Simulation summary

| crystal | space group | functional | result |
|---|---|---|---|
| Zn2La4O | No. 227 | r2SCAN | unit cell volume (112 atoms) 2827 Å³; volume per atom 25.24 Å³ |
| Bi4Au4Cs | No. 137 | r²SCAN+rVV10 | unit cell volume (Z = 2) 508.0 Å³; volume per atom 28.22 Å³ |
| InKSe | No. 63 | r2SCAN | unit cell volume 378.5 Å³; number of atoms in the cell 12 |
| GaAl2InAs2Sb2 | No. 8 | r2SCAN | unit cell volume 436.3 Å³; number of atoms in the cell 16; volume per atom 27.27 Å³ |
| gamma2′-CdAu | - | r2SCAN | unit cell volume 75.24 Å³; number of formula units Z 2 |
| NiPt2Pd | No. 47 | PBE | unit cell volume 57.95 Å³; number of formula units Z 1 |
| MgBeSe2 | No. 115 | r²SCAN+D4 | unit cell volume 85.04 Å³; number of formula units Z 1 |
| In2MgSeS3 | No. 12 | r²SCAN+rVV10 | unit cell volume 639.5 Å³; number of atoms in the cell 28 |
| VKSO6 | No. 19 | LDA | unit cell volume (Z = 4) 464.1 Å³; volume per atom 12.89 Å³ |
| AlNi | No. 166 | PBEsol | unit cell volume (hexagonal axes) 73.40 Å³; number of formula units Z 3; volume per atom 12.23 Å³ |
| hexagonal InMnO3 | No. 185 | r2SCAN | unit cell volume 344.7 Å³; number of formula units Z 6 |
| ZnV | No. 221 | PBE | unit cell volume (2 atoms) 28.26 Å³ |
| SnGe2STe2 | No. 164 | PBEsol | unit cell volume 149.3 Å³; number of atoms in the cell 6; volume per atom 24.89 Å³ |
| Al2Ca2SrN4 | No. 5 | r2SCAN | unit cell volume 500.0 Å³; number of atoms in the cell 36 |
| Al3PtTi2 | No. 65 | LDA | unit cell volume 177.5 Å³; number of atoms in the cell 12 |
| In2PdO4 | No. 14 | r²SCAN+rVV10 | unit cell volume 172.3 Å³; number of formula units Z 2 |
| PuRb2Cl6 | No. 186 | r²SCAN+rVV10 | unit cell volume 533.7 Å³; number of formula units Z 2; volume per atom 29.65 Å³ |
| MoP | No. 194 | PET-OMat-S (machine-learned potential) | unit cell volume 116.1 Å³; number of atoms in the cell 8 |
| Ta3C2 | P-3m1 | r2SCAN | unit cell volume (20 atoms) 255.0 Å³; volume per atom 12.75 Å³ |
| PdScLiGe | No. 215 | r2SCAN | unit cell volume (Z = 4) 261.2 Å³ |
| CoCu2S4 | Imma | r2SCAN | unit cell volume 439.5 Å³; number of formula units Z 4 |
| hexagonal La2O3 | P-3m1 | PBE | unit cell volume (Z = 1) 83.01 Å³ |
| Mo2WTaSe8 | No. 8 | r²SCAN+rVV10 | unit cell volume (24 atoms) 505.5 Å³ |
| TcNbPbNaO6 | No. 8 | r2SCAN | unit cell volume 246.8 Å³; number of atoms in the cell 20; volume per atom 12.34 Å³ |